Q: What does hybrid DFT (HSE06) give for rubidium silver mercury selenide (RbAgHgSe2) in I-4m2?
A: The volume of the unit cell is 283.2 Å³ and the number of formula units Z is 2.

Task: estimate the DFT (r2SCAN) result for cesium rubidium iodide (CsRb4I5) in Pmma.
Answer: volume of the unit cell 1239 Å³, number of formula units Z 2 and volume per atom 61.96 Å³

Q: What does PET-OMAD-S (machine-learned potential) give for potassium tin hydride (KSnH) in Ama2?
A: The volume of the unit cell (12 atoms) is 319.1 Å³.

Task: estimate the DFT (r2SCAN) result for AlB2-type WB2.
Answer: volume of the unit cell 26.25 Å³ and number of formula units Z 1

Q: What does DFT (r2SCAN) give for Cs2PoO3 in P21/c?
A: The volume of the unit cell is 609.6 Å³ and the number of formula units Z is 4.

Task: estimate the DFT (r2SCAN) result for Ta5NbSb2 in P-4m2.
Answer: volume of the unit cell 146.5 Å³ and number of formula units Z 1

Task: estimate the DFT-PBE result for SnSiO4 in I-4.
Answer: volume of the unit cell 219.6 Å³, number of formula units Z 2 and volume per atom 18.30 Å³

Q: What does optPBE-vdW give for titanium germanide (Ti3Ge) in Pm-3m?
A: The volume of the unit cell (4 atoms) is 64.70 Å³ and the volume per atom is 16.17 Å³.